DFT results

[r2SCAN meta-GGA] Pt3Ba2Ge5 [Ibam]: states at Fermi level with spin-orbit coupling = 0.36 per eV per atom
[r2SCAN meta-GGA] BiAg2Mg [P4/mmm]: states at Fermi level with spin-orbit coupling = 0.24 per eV per atom
[r2SCAN meta-GGA] Hf6CO [P-31c]: states at Fermi level with spin-orbit coupling = 0.23 per eV per atom, cohesive energy with spin-orbit coupling = 6.82 eV/atom
[r2SCAN meta-GGA] CoTeSe2 [C2/m]: states at Fermi level with spin-orbit coupling = 0.38 per eV per atom
[r2SCAN meta-GGA] CoHf4 [I4/m]: states at Fermi level with spin-orbit coupling = 0.98 per eV per atom, cohesive energy with spin-orbit coupling = 5.84 eV/atom
[r2SCAN meta-GGA] Ga2Ir2La [P4/nmm]: states at Fermi level with spin-orbit coupling = 0.43 per eV per atom
[r2SCAN meta-GGA] Ir2FeGe4 [C2/m]: states at Fermi level with spin-orbit coupling = 0.31 per eV per atom
[r2SCAN meta-GGA] In2Ir4CaGe4 [I-42m]: states at Fermi level with spin-orbit coupling = 0.01 per eV per atom
[r2SCAN meta-GGA] CrPdTeO6 [P42nm]: states at Fermi level with spin-orbit coupling = 0.15 per eV per atom
[r2SCAN meta-GGA] SnSc5Ge2 [I4/mcm]: states at Fermi level with spin-orbit coupling = 0.74 per eV per atom
[r2SCAN meta-GGA] ScPtSr2O6 [Fm-3m]: states at Fermi level with spin-orbit coupling = 0.35 per eV per atom
[r²SCAN+rVV10] Y5SiBi2 [Pnma]: states at Fermi level with spin-orbit coupling = 0.70 per eV per atom
[r2SCAN meta-GGA] TaSnO3 [C2]: states at Fermi level with spin-orbit coupling = 0.00 per eV per atom
[r2SCAN meta-GGA] Zr5Sb3Se [P63/mcm]: states at Fermi level with spin-orbit coupling = 0.61 per eV per atom
[r²SCAN+rVV10] LaZrSb [P4/nmm]: states at Fermi level with spin-orbit coupling = 0.53 per eV per atom
[r2SCAN meta-GGA] Zn3Au9Sr [C2/m]: states at Fermi level with spin-orbit coupling = 0.30 per eV per atom